Calculated properties

Formula & Symmetry & Case & Theory & Result \\
\hline
TlSe-type TlInSe2 & - & - & HSE06 with spin-orbit coupling & ΔEg (smallest vertical gap minus band gap, HSE06 with SOC) 0.00 eV; HSE06 band gap reduction due to spin-orbit coupling 0.21 eV \\
BaCuAsSe3 & P21/m & - & r2SCAN+rVV10 & minimum Cu–Se interatomic distance 2.47 Å; minimum As–Se interatomic distance 2.63 Å; minimum Ba–Se interatomic distance 3.22 Å \\
LiSiSe2 & P-1 & - & r²SCAN & work of adhesion Wad on Ag(111) (r2SCAN) 0.27 J/m²; specific interfacial energy in contact with silver (111) using the r2SCAN functional 0.81 J/m²; ratio of work of adhesion to work of cohesion for the interface with Ag(111) (DFT-r2SCAN) 0.15 \\
Na3Np3GeS8 & R-3m & - & r²SCAN & E_f -1.59 eV per atom \\
LaAg6F12 & R-3 & - & r²SCAN & net magnetization 0.12 T \\
RuCo2Al3 intermetallic & P4/mmm & - & GGA-PBEsol & volume per atom 12.0 Å3/atom \\
SrPdIn4 intermetallic & P21/m & (100) surface plane, 8.8 Å thick & HSE & electronic density of states near the Fermi level (within about 0.2 eV) 0.466 states/eV per atom \\
Lu2O2(O2) & C2/m & (010) surface, ending in LuO2 over LuO2, from the bulk band edges & HSE & surface ionisation energy 5.71 eV \\